According to PET-OMAD-S (machine-learned potential), Ta2NbCN2 (Amm2) has a unit-cell volume (Z = 2) of 137.7 Å³.
At the r2SCAN level, K2Si2O5 (Cc) shows a unit-cell volume (Z = 12) of 1655 Å³ and a volume per atom of 15.32 Å³.
At the HISS level, monoclinic As1 Hf1 Mg1 P1 (P2/m) shows a unit-cell volume of 156.8 Å³ and a number of atoms in the cell of 8.
At the PET-OMat-S (machine-learned potential) level, AuCuIn2Sn6 (C2) shows a unit-cell volume of 506.6 Å³, a number of atoms in the cell of 20 and a volume per atom of 25.33 Å³.
According to r2SCAN+U+rVV10, Ga2VO4 (Imma) has a unit-cell volume (Z = 4) of 290.1 Å³.
At the rev-vdW-DF2 level, tetragonal Ta1 Ti1 W6 (P4/mmm) shows a unit-cell volume of 128.2 Å³ and a number of atoms in the cell of 8.
According to GFN1-xTB (tight binding), cubic Ge3 Si5 (P-43m) has a unit-cell volume (8 atoms) of 182.6 Å³.
According to revPBE+D3, tetragonal bismuth oxyselenide (Bi2O2Se) (I4/mmm) has a unit-cell volume (10 atoms) of 182.5 Å³.
At the r2SCAN level, tetragonal Al3 Fe4 (I4/mmm) shows a unit-cell volume of 178.1 Å³ and a number of atoms in the cell of 14.
At the r2SCAN level, triclinic B17 C5 (P1) shows a unit-cell volume of 312.4 Å³, a number of formula units Z of 2 and a volume per atom of 7.100 Å³.
According to vdW-DF3-opt1, cubic Be3 Se4 Zn1 (P-43m) has a unit-cell volume of 146.8 Å³ and a number of formula units Z of 1.
According to r2SCAN+rVV10, orthorhombic Ba1 Cu1 Sc1 Te3 (Cmcm) has a unit-cell volume of 696.7 Å³, a number of formula units Z of 4 and a volume per atom of 29.03 Å³.
At the r2SCAN level, monoclinic As1 Au1 Ba2 (P2_1/m) shows a unit-cell volume of 272.2 Å³ and a number of atoms in the cell of 8.
At the r2SCAN level, Sr3Mg2CdZn3Sb6 (P31m) shows a unit-cell volume (15 atoms) of 432.9 Å³.
At the r2SCAN+D3(BJ) level, rhombohedral Bi2 Sr3 Te6 (R-3m) shows a unit-cell volume (hexagonal axes) of 1191 Å³, a number of atoms in the cell of 33 and a volume per atom of 36.10 Å³.
At the PBE level, HfZr2AlN4 (I-4m2) shows a unit-cell volume (16 atoms) of 182.8 Å³.